Simulation summary

FeInTh2PO5 (P4/nmm) was studied in DFT-r2SCAN, where its net moment equals 0.0 μB/atom.